La2Pd2O5 (P42/m, no. 84); r²SCAN; unit-cell volume (Z = 2): 253.3 Å³
TiSi (Cmmm); PBE; unit-cell volume (4 atoms): 58.57 Å³; volume per atom: 14.64 Å³